Computed values

Formula  Space group  Theory  Result
ordered W0.5Mo0.5S1.5Te0.5  P3m1  PBE+D3(BJ)  unit cell volume (6 atoms) 112.6 Å³
Cs2CaP2S6  P21/c  r2SCAN+rVV10  cell volume (22 atoms) 633.6 Å³
Rb4NiO3  P-1  PBE+U  unit-cell volume 376.6 Å³; number of atoms in the cell 16
EuLaZn3In  P3m1  r²SCAN  volume of the conventional unit cell (6 atoms) 147.1 Å³; volume per atom 24.52 Å³
Cr6SnP  Pm-3  r²SCAN  unit cell volume (Z = 1) 98.71 Å³
TiWCu2  P4mm  r²SCAN  cell volume (4 atoms) 55.72 Å³
ZnSc2Se4  I-42m  PET-OMAD-S (machine-learned potential)  unit cell volume 380.5 Å³; number of formula units Z 2; volume per atom 27.18 Å³
Na2Ba2O  P63/mmc  r²SCAN  unit-cell volume (Z = 4) 831.6 Å³
Sc3Al2As3Se3  Pmm2  PET-OMat-S (machine-learned potential)  unit cell volume (Z = 1) 315.3 Å³; volume per atom 28.66 Å³
Ba3ZrSn2O9  Cmmm  GGA-PBE  cell volume V (Z = 2) 445.6 Å³
YZrGe  P4/nmm  r2SCAN+SOC  volume of the conventional unit cell 139.3 Å³; number of formula units Z 2
CoPd2Sb8  P-1  r²SCAN  cell volume V (Z = 1) 259.7 Å³; volume per atom 23.61 Å³
TlCuTiSe3  P21/m  GGA-PBEsol  unit cell volume (12 atoms) 264.1 Å³
CsMnCrF6  Imma  r2SCAN+U  cell volume V 586.1 Å³; number of atoms in the cell 36
Ca2In2O5  Ima2  GGA-PBE  unit cell volume (Z = 4) 528.3 Å³
LiZn2AlS4  I-4  r²SCAN  cell volume V 311.8 Å³; number of atoms in the cell 16